First-principles data

AuAgBa4O4F2 (C2/m, monoclinic) was studied in r2SCAN, where its unit-cell volume equals 539.3 Å³ and its number of formula units Z equals 2.

Within r2SCAN, GaInPSb (R3m, rhombohedral) is found to have a cell volume V (hexagonal axes) of 326.7 Å³ and a number of formula units Z of 3.

In17N12 (P-4m2, tetragonal) was studied in r2SCAN+rVV10, where its volume of the unit cell equals 507.5 Å³, its number of atoms in the cell equals 29 and its volume per atom equals 17.50 Å³.

zinc blende indium arsenide was studied in r2SCAN, where its cell volume (Z = 4) equals 228.0 Å³.

TaZrSi4 (C2/m, monoclinic) was studied in r2SCAN, where its volume of the conventional unit cell equals 378.2 Å³ and its number of formula units Z equals 4.

Within PBEsol+D3(BJ), CdMgSe2 (P-4m2, tetragonal) is found to have a cell volume of 107.7 Å³ and a number of formula units Z of 1.

CoGa3 (P42/mnm) was studied in r2SCAN, where its cell volume (Z = 4) equals 244.3 Å³.

Within LDA, Ga2Al3CoNb3 (P-62m, hexagonal) (remark: doubtful) is found to have a volume of the conventional unit cell (9 atoms) of 132.9 Å³.

Pd3PtNb2 (Pmm2, orthorhombic) was studied in PET-OMAD-S (machine-learned potential), where its unit cell volume equals 91.97 Å³ and its number of formula units Z equals 1.

Within PET-MAD-S 1.6 (machine-learned potential), GaIn4BN6 (Cm, monoclinic) is found to have a unit cell volume (24 atoms) of 303.3 Å³.

Within MACE-MPA-0 (machine-learned potential), NiPtCo (P3m1, trigonal) is found to have a unit-cell volume (3 atoms) of 38.86 Å³.

Within PBE, CdPb3S2Te2 (P4/mmm, tetragonal) is found to have a unit cell volume of 240.1 Å³ and a number of atoms in the cell of 8.